hydroxylherderite (CaBe(PO₄)(OH)) was studied in r2SCAN+U, scaled to measurement, where its r2SCAN+U-derived photon energy of Mn(II) emission equals 2.10 eV.

AgMgF3 (R-3c) was studied in r2SCAN+U, scaled to measurement, where its r2SCAN+U-derived photon energy of Mn(II) emission equals 2.00 eV.

triclinic Mg₃Si₄O₁₀F₂ (P-1) was studied in r2SCAN+U, scaled to measurement, where its r2SCAN+U-derived photon energy of Mn(II) emission equals 1.72 eV.

Within r2SCAN+U, scaled to measurement, triclinic Ca₅AlTi₃TaSi₅O₂₅ (P-1) is found to have a r2SCAN+U-derived photon energy of Mn(II) emission of 1.92 eV.